DFT results

| Crystal | Space group | Case | Method | Result |
|---|---|---|---|---|
| HfFeIrAl | F-43m | - | r²SCAN | ω_max 360 cm-1; highest Γ-point LO phonon wavenumber 321 cm-1; average phonon frequency ⟨ω⟩ 207 cm-1; equivalent Debye temperature for the first phonon frequency moment 398 K; largest phonon band gap 50 cm-1; ZPE 38.6 meV per atom |
| spinel Co₂O₄Zn | - | - | PBE+U | maximum phonon frequency at Γ with the non-analytical term correction 683 cm-1 |
| tetragonal LaMg₅Y₂ | #139 | neutral point defect La(Y), 40-site supercell | PBEsol | density of electronic states g(E) within roughly 0.4 eV on either side of the Fermi level 0.815 states/eV per atom |
| rhombohedral La₄O₁₂SnTi₂ | #148 | - | DD-RSH-CAM with spin-orbit coupling | calculated DD-RSH-CAM minimum direct gap minus fundamental gap 0.00 eV |